crystal & space group & case & theory & remark & result \\
\hline
trigonal Ag2 Mg3 Rh1 & P-3m1, no. 164 & (10-10) surface, 3.9 Å film & MACE-MPA-0 (machine-learned potential) & - & surface formation energy 0.95 J m-2 \\
MgCrMoO6 & Cm & - & DFT (PBEsol) & - & volumetric mass density 3.733 g/cc; mean nearest-neighbour (NN) spacing 1.783 angstrom; unit-cell parameter a 9.861 angstrom; unit cell dimension b 3.719 angstrom; c 6.656 angstrom; cell angle beta (conventional cell) 102.1 degrees \\
R-3m B6As(10-11) on Fm-3m MgO(100) & - & - & r2SCAN+rVV10 with HSE06 band edges & - & VBO (film relative to the substrate) -0.62 eV; CBO (film relative to the substrate) -3.93 eV \\
tetragonal Ca1 Cu4 Ni2 & I4/mmm, no. 139 & - & r2SCAN meta-GGA & - & n(Ni 3d) per atom summed over filled states 9.0; occupied Ni 3d band center relative to the Fermi level -1.45 eV; n(Cu 3d) per atom summed over filled states 9.8; occupied Cu 3d band center relative to the Fermi level -3.01 eV \\
tetragonal scandium monosilicate & I41/amd, no. 141 & n-type conduction & r2SCAN + SOC & - & thermopower at 300 K for a doping level of 1e+18 cm⁻³ -465 μV/K; thermopower at 300 K for a doping level of 1e+19 cm⁻³ -271 μV/K; thermopower at 300 K for a doping level of 1e+20 cm⁻³ -104 μV/K; thermopower at 300 K for a doping level of 1e+21 cm⁻³ -26 μV/K \\
orthorhombic B3 Rh4 Zn1 & Pmmm, no. 47 & - & r2SCAN meta-GGA & - & formation enthalpy -0.41 eV/atom \\
tetragonal Al8 Cr4 Lu1 & I4/mmm, no. 139 & - & r2SCAN meta-GGA & - & absolute value of eQV_zz/h at the chromium nucleus 12.1 MHz; highest nuclear quadrupole resonance frequency of chromium 6.05 MHz \\
Ca2NI & P63/mmc & - & r2SCAN meta-GGA & - & slope of Eg versus pressure -11.7 meV/GPa; calculated hydrostatic deformation potential of the gap (dE_g/dlnV) 0.64 eV; calculated aV (lowest direct gap) 0.92 eV; incompressibility K 55.1 GPa \\
hafnon (hafnium(IV) silicate) & - & substitutional phosphorus on the silicon site adjacent to substitutional lanthanum on the hafnium site & r2SCAN meta-GGA & - & E(+1/0) - E_VBM -0.11 eV; E(0/-2) - E_VBM 5.06 eV \\
tetragonal Pr1 Rb1 Se4 & P4/nbm, no. 125 & - & r2SCAN+rVV10 shifted to the HSE06 gap & 4f levels left out & calculated onset–gap separation (E_onset − E_gap) 0.92 eV; E_onset (direct absorption, α = 10/μm) 2.75 eV; absorption coefficient at 589 nm from direct transitions 0.00 per μm; maximum theoretical PV efficiency for a 0.5-micrometer-thick absorber (direct absorption only) 8.9 % \\
monoclinic Al2 P4 Sr3 & C2/c, no. 15 & substitutional praseodymium on the strontium site, site 4e at 0 0.1 0.25, in the growth that favours it most & r2SCAN with HSE06 band edges & further charges may be stable & midgap formation energy 0.26 eV \\
Ag2Pb2NpO6 & C2/m & - & r2SCAN+U & - & saturation magnetization 0.053 T \\